{"formula": "Y2W4Ni3C3", "sg": "#15", "xc": "DFT-r2SCAN", "mean Y Bader volume [Å³]": 13.5, "mean W Bader volume [Å³]": 14.6, "mean Ni Bader volume [Å³]": 15.6, "mean C Bader volume [Å³]": 10.6}
{"formula": "CrO(PO4)", "sg": "#9", "xc": "r²SCAN+U", "energy above hull (E_hull) [meV/atom]": 32, "calculated density [g/cm³]": 3.35}
{"formula": "GdCu2In", "sg": "Fm-3m", "xc": "DFT-HSE06", "lowest q = 0 optical phonon frequency ν_opt (minus sign if imaginary) [cm⁻¹]": 105.4}
{"formula": "NbCuAg", "sg": "#194", "xc": "MACE-MPA-0 (machine-learned potential)", "mean atomic volume [A^3/atom]": 15.6}
{"formula": "CaLa2Sn", "sg": "#123", "xc": "DFT-r2SCAN", "main component Vzz of the EFG tensor at Ca [×10²¹ V/m²]": -0.16, "calcium electric field gradient (EFG) asymmetry parameter": 0.00, "absolute value of eQV_zz/h at the calcium nucleus [MHz]": 0.161, "maximum calcium nuclear quadrupole resonance (NQR) frequency [MHz]": 0.034, "main component Vzz of the EFG tensor at La [×10²¹ V/m²]": 9.73, "lanthanum electric field gradient (EFG) asymmetry parameter": 0.22}
{"formula": "AgS2O6F2", "sg": "#2", "xc": "r²SCAN+rVV10", "energy above hull (E_hull) [meV/atom]": 0.0, "cohesive energy (E_coh) [eV atom⁻¹]": 3.91, "calculated density [g/cm³]": 3.29}
{"formula": "SrSnTe2", "sg": "#123", "xc": "r²SCAN+rVV10", "number of electrons in occupied 5s states per Sn atom": 1.9, "band center ε_5s − E_VBM of occupied Sn states [eV]": -6.30, "number of electrons in occupied 5p states per Sn atom": 1.9, "number of electrons in occupied 5s states per Te atom": 1.8, "band center ε_5s − E_VBM of occupied Te states [eV]": -10.95, "number of electrons in occupied 5p states per Te atom": 4.9}
{"formula": "HfMnGe", "sg": "#129", "xc": "r²SCAN with spin–orbit coupling", "magnetocrystalline anisotropy coefficient [MJ/m³]": 2.16, "magnetic anisotropy energy (MAE) [meV per magnetic atom]": 0.68, "μ₀H_a [T]": 7.2, "magnetic hardness parameter": 2.18, "theoretical limit of the magnetic energy product (BH)_max [kJ/m³]": 114, "spin-only saturation magnetization μ₀M_s [T]": 0.76}